Computed values

## cesium lead fluoride (CsPbF3) (R3c, rhombohedral)
r²SCAN results
effective mass of holes in the a–b plane: 0.71 m_e
hole mass parallel to the c-axis: 0.74 m_e

## Cs2TcBr4I2 (I4/mmm, tetragonal), (100) facet, thickness t = 7.8 Å
r²SCAN results
mean nearest-neighbour (NN) spacing: 2.833 Å
slab thickness d between the centres of the outermost atoms: 7.303 Å
shortest nearest-neighbor distance: 2.501 Å

## Bi10O12(SeO4)3 (C2, monoclinic), missing Bi atom (v_{Bi}), equilibrated with the material's decomposition phases, lattice site 4c (0.24, 0.5, 0.82)
r2SCAN with HSE06 band edges results
formation energy for EF in the middle of the band gap: 1.09 eV

## MnPuF6 (Fm-3m, cubic)
r2SCAN+U results
Mn atomic magnetic moment μ(Mn): 4.15 μ_B
Pu atomic magnetic moment μ(Pu): 3.71 μ_B

## Cd4SnSe5 (I4/mmm, tetragonal), using the Cd4SnS5 cell parameters
TM results
density of electronic states g(E) within roughly 0.2 eV on either side of the Fermi level: 0.165 states/eV per atom

## tricopper silicide (Cu3Si) (Pm-3m, cubic), using the Ni3Si cell parameters
r²SCAN results
intrinsic resistivity at 300 K: 3.3 μΩ cm
experimental value: Cu3Si (phase not stated): resistivity 53 μΩ cm (film, 293 K)

## FrPu2Cl7 (Cmmm)
r2SCAN+U results
net spin moment: 0.00 μB/atom

## Tl2NpW3O12 (R-3m, rhombohedral)
r²SCAN results
effective mass of holes in the a–b plane: 15 m_e
hole mass parallel to the c-axis: 3.1 m_e

## C18H22I2N2O7 (C2)
r2SCAN+rVV10 results
mean atomic volume: 10.2 Å³ per atom

## Pt7InAs2 (I4/mmm)
r²SCAN results
optical absorption per unit volume of a small spherical particle in water between 400 and 700 nm: 15 μm²/μm³
optical absorption per unit volume of a small spherical particle in water between 700 and 1350 nm: 3.9 μm²/μm³

## Bi(HF)(BF4)2F (P21/m, monoclinic)
r2SCAN + spin-orbit coupling results
magnitude of the valence-band spin splitting: 0.00 meV
VB spin-splitting coefficient α: 0.00 eV Å
conduction band spin-splitting energy: 0.00 meV
k-linear conduction-band spin-splitting coefficient: 0.00 eV Å

## ZnBeS2 (I-42d)
r²SCAN results
maximum phonon frequency: 595 cm⁻¹
highest long-wavelength LO phonon frequency ωLO: 595 cm⁻¹
⟨ωph⟩: 305 cm⁻¹
ΘD from the first moment of the phonon DOS: 585 K
width of the largest phonon bandgap: 126 cm⁻¹
zero-point energy correction: 56.7 meV/atom